First-principles data

compound & symmetry & case & functional & remark & result & observed \\
\hline
Sc$_6$InAl$_3$ & #11 & - & r2SCAN & - & mean atoms-in-molecules (AIM) charge on Sc 1.21 e; mean atoms-in-molecules (AIM) charge on In -1.88 e; mean atoms-in-molecules (AIM) charge on Al -1.80 e & - \\
Ag$_5$S & #65 & - & r2SCAN & - & Drude plasma frequency 4.84 eV; root-mean-square Fermi velocity 8.82 ×10⁵ m/s; ρλ 19.4 ×10⁻¹⁶ Ω m²; lowest plasma frequency ω$_p$ 4.29 eV; ω$_p$,max 5.57 eV; ρλ product along the best axis 14.8 ×10⁻¹⁶ Ω m² & - \\
FeAu$_2$Ga & #225 & - & r2SCAN & not the ground state & magnetization M 0.80 μB/atom & - \\
GaCrRhO6 & P42nm & - & r2SCAN & - & mean atoms-in-molecules (AIM) charge on Ga 2.04 e; mean atoms-in-molecules (AIM) charge on Cr 2.14 e; mean atoms-in-molecules (AIM) charge on Rh 1.79 e; mean atoms-in-molecules (AIM) charge on O -1.00 e & - \\
Ni$_6$Sn$_2$B & #225 & - & r2SCAN & - & reflectivity (450 nm) 36 %; reflectivity (550 nm) 46 %; reflectivity (633 nm) 54 %; reflectivity (650 nm) 56 % & - \\
Hf2PSe2 & R-3m & - & r2SCAN+D3(BJ)-ATM & - & ΔE$_f$ -1.51 eV per atom & - \\
rhombohedral RbSmSe$_2$(0001)/trigonal ZrS$_2$(0001) junction & - & - & r2SCAN+rVV10 with HSE06 band edges & 4f levels left out & E$_v$(RbSmSe$_2$) - E$_v$(ZrS$_2$) 1.39 eV; E$_c$(RbSmSe$_2$) - E$_c$(ZrS$_2$) 2.23 eV & - \\
CsAu$_2$F$_7$ & #15 & V$_{F}$, 8f position, fractional coordinates 0.13, 0.03, 0.05, synthesis conditions most favouring the defect & r2SCAN with HSE06 band edges & - & energy of defect formation with the Fermi level at the gap centre 0.97 eV & - \\
Cs$_2$NaLuBi$_2$ & #72 & - & r2SCAN shifted to the HSE06 gap+SOC & - & calculated blueshift of the absorption onset from the bandgap 0.53 eV; direct absorption onset at α = 10 μm⁻¹ 2.02 eV; absorption coefficient at 589 nm from direct transitions 16 per μm; theoretical maximum power conversion efficiency of a 0.5 μm thick solar cell from direct absorption 18.6 % & - \\
BaIrPdO$_6$ & #149 & under biaxial strain of -0.8% in the (0001) plane & r2SCAN & - & magnetization M 0.33 μB/atom & - \\
cubic TaIr$_3$(100)/cubic GeTe(100) contact & - & - & r2SCAN+rVV10 with HSE06 band edges & this method failed a lab check: a barrier's change between two metals on one substrate & E$_c$ − E$_F$ at the interface 0.28 eV; E$_F$ − E$_v$ at the interface 0.00 eV & - \\
UNi4Zn & F-43m & - & optB86b-vdW & - & electronic density of states near the Fermi level (within about 0.4 eV) 1.414 states/eV per atom & - \\
W$_3$MoSe$_4$S$_4$ & #156 & - & r2SCAN and r2SCAN+rVV10 & - & high-frequency dielectric constant ε$_∞$ 11.6; ionic part of the relative permittivity 0.13; refr. index 3.40; birefringence 1.348; sub-bandgap reflectance 0.298; optical polarizability 43.1 Å³ per formula unit & - \\
tetragonal NbP(101)/stannite Cu$_2$CdGeTe$_4$(001) & - & - & r2SCAN+rVV10 & this method failed a lab check: work of separation & work of separation (WoS) 1.67 J m-2 & - \\
C13H15BrNO5Re & P-1 & - & HSE06 & - & calculated energy gap 3.85 eV & - \\
Sr(BH4)2 & Pbcn & - & r2SCAN+SOC & - & spin-splitting energy ΔE (VB) 0.00 meV; valence-band spin-splitting coefficient α 0.00 eV Å; conduction-band spin splitting 0.00 meV; spin-splitting strength α in the conduction band 0.00 eV Å & - \\
Cs$_2$Li$_3$I$_5$ & #12 & - & r2SCAN+rVV10 & - & first-neighbor distance r(Li–I) 2.72 angstrom; first-neighbor distance r(Cs–I) 3.78 angstrom & - \\
Ag$_2$Au$_6$GeSb & #5 & - & PBEsol & - & density 14.92 g/cc; average nearest-neighbour interatomic distance 2.866 angstrom; lattice parameter a 5.012 angstrom; unit cell dimension b 14.74 angstrom; cell parameter along the c axis 5.030 angstrom; cell angle beta (conventional cell) 107.5 deg & - \\
lithium hexafluorotantalate & #132 & - & HSE06 & - & ΔE$_f$ -3.30 eV per atom & - \\
FeNiAu & #44 & - & r2SCAN & - & absorption cross section per unit volume of a small sphere in water from 400 to 700 nm 16 μm²/μm³; absorption cross section per unit volume of a small sphere in water from 700 to 1350 nm 4.8 μm²/μm³ & - \\
Ba$_3$CaRh$_2$O$_9$ & #15 & - & r2SCAN & - & Drude plasma frequency 1.07 eV; root-mean-square Fermi velocity 1.42 ×10⁵ m/s; ρλ 65.8 ×10⁻¹⁶ Ω m²; lowest plasma frequency ω$_p$ 0.73 eV; ω$_p$,max 1.52 eV; ρλ product along the best axis 34.0 ×10⁻¹⁶ Ω m² & - \\
CeTiV$_2$O$_6$ & #1 & - & r2SCAN+U & - & ΔE$_f$ -3.00 eV per atom & - \\
BaAl$_4$Se$_7$ & #7 & - & r2SCAN and r2SCAN+rVV10 & - & high-frequency dielectric constant ε$_∞$ 5.33; ionic part of the relative permittivity 6.94; refr. index 2.31; birefringence 0.044; sub-bandgap reflectance 0.156; optical polarizability 44.3 Å³ per formula unit & - \\
Sc$_3$Sn$_2$ & #127 & Mössbauer hyperfine parameters of 119Sn & r2SCAN & - & Sn Mössbauer shift δ (w.r.t. CaSnO$_3$ or SnO$_2$) 1.82 mm/s; tin quadrupole splitting Δ -1.11 mm/s; V$_{zz}$ at the Sn nucleus 13.3 ×10²¹ V/m²; Sn quadrupolar asymmetry parameter η$_Q$ 0.28 & - \\
cobalt diantimonide & #58 & - & r2SCAN & - & calculated energy gap 0.00 eV & CoSb2 (P21/c): band gap = 0.17 eV (thermal gap) \\
Cu2BeGeS4 & I-42m & - & r2SCAN & - & bulk modulus B$_0$ 89 GPa & - \\
(NH$_4$)$_2$Ge$_7$O$_{15}$ & #15 & - & r2SCAN & - & hole mass along an axis tilted 4° from [101] 3.4 m_0; hole mass along an axis tilted 13° from [10$\bar{1}$] 24 m_0; effective mass of holes in the b direction 49 m_0 & - \\
SrAg2SiS3Se & P1 & - & HSE12 & - & calculated min. direct gap 2.275 eV; reciprocal of the direction-averaged inverse hole effective mass 0.386 m_0 & - \\
yttrium orthoscandate & #74 & - & SCAN+rVV10 & - & energy difference ΔE with respect to the Pnma phase 70.93 meV/atom & - \\
LaPd$_4$CuZn$_2$ & #166 & - & r2SCAN & - & mean atoms-in-molecules (AIM) charge on La 1.51 e; mean atoms-in-molecules (AIM) charge on Pd -0.61 e; mean atoms-in-molecules (AIM) charge on Cu 0.22 e; mean atoms-in-molecules (AIM) charge on Zn 0.35 e & - \\
VNi$_2$Al$_5$ & #139 & - & r2SCAN & - & V$_{zz}$ at the V nucleus -1.36 ×10²¹ V/m²; V quadrupolar asymmetry parameter η$_Q$ 0.00; abs(C$_Q$) for V 1.72 MHz; highest V NQR frequency 0.368 MHz; V$_{zz}$ at the Ni nucleus 1.79 ×10²¹ V/m²; Ni quadrupolar asymmetry parameter η$_Q$ 0.00 & - \\
trigonal Te(10$\bar{1}$0)/cubic TiCoSb(100) junction & - & - & r2SCAN+rVV10 with HSE06 band edges & - & E$_v$(Te) - E$_v$(TiCoSb) 0.50 eV; E$_c$(Te) - E$_c$(TiCoSb) -0.49 eV & - \\